DFT results

At the r2SCAN+rVV10 level, MgHgUI₆ (magnesium mercury uranium iodide) (P312, #149) shows an electron mass (in the ab plane) of 8.0 m_e and an electron mass (along c) of 8.7 m_e.

According to r2SCAN+rVV10, C₁₆H₁₆BrNO₅ (P2₁, #4) has an electron mass (along b) of 13 m_e and an electron mass (at 6° from the normal to the bc plane) of 14 m_e.

According to DFT-r2SCAN, ScSnO₂F (P4mm, #99) has an electron mass (in the ab plane) of 0.42 m_e and an electron mass (along c) of 0.33 m_e.

At the r2SCAN+rVV10 level, SiAsTe₃ (R-3, #148) shows an electron mass (in the ab plane) of 0.15 m_e and an electron mass (along c) of 0.38 m_e.

At the r2SCAN+U level, Na₃Fe₅O₉ (sodium iron oxide) (C2/c, #15) shows an electron mass (along c) of 13 m_e.

According to DFT-r2SCAN, Sr₄OF₆ (P4₂/nmc, #137) has an electron mass (in the ab plane) of 0.59 m_e and an electron mass (along c) of 0.53 m_e.

At the r2SCAN+rVV10 level, KNa₄SnSb₃ (potassium sodium tin antimonide) (P2₁/c, #14) shows an electron mass (along b) of 0.41 m_e, an electron mass (at 5° from the normal to the ab plane) of 0.84 m_e and an electron mass (at 5° from a) of 2.5 m_e.

At the r2SCAN+rVV10 level, Sc₂Te₃ (scandium telluride) (R-3m, #166) shows an electron mass (in the ab plane) of 0.46 m_e and an electron mass (along c) of 0.68 m_e.

According to r2SCAN+rVV10, CsTmCdTe3 (Cmcm) has an electron mass (along a) of 0.21 m_e, an electron mass (along c) of 1.1 m_e and an electron mass (along b) of 3.5 m_e.

At the r2SCAN+U level, KY2MnO5 (Immm) shows an electron mass (along a) of 0.42 m_e, an electron mass (along c) of 2.4 m_e and an electron mass (along b) of 7.9 m_e.

At the DFT-r2SCAN level, CsBrF₆ (R-3, #148) shows an electron mass (in the ab plane) of 7.3 m_e and an electron mass (along c) of 6.8 m_e.

According to DFT-r2SCAN, NaAgC₂ (sodium silver carbide) (P4/mmm, #123) has an electron mass (in the ab plane) of 0.45 m_e and an electron mass (along c) of 0.27 m_e.

At the r2SCAN+U level, CeNbO₄ (cerium niobium oxide) (I4₁/a, #88) shows an electron mass (in the ab plane) of 4.5 m_e and an electron mass (along c) of 37 m_e.

According to r2SCAN+rVV10, Sr2NCl3 (C2/m) has an electron mass (along b) of 7.7 m_e, an electron mass (at 2° from the normal to the ab plane) of 8.6 m_e and an electron mass (at 2° from a) of 26 m_e.

According to r2SCAN+rVV10, Tl₃BrCl₂ (Immm, #71) has an electron mass (along c) of 0.34 m_e, an electron mass (along a) of 0.34 m_e and an electron mass (along b) of 0.35 m_e.

According to DFT-r2SCAN, CaLuCuSe₂S (Cmcm, #63) has an electron mass (along a) of 0.34 m_e, an electron mass (along b) of 0.86 m_e and an electron mass (along c) of 0.99 m_e.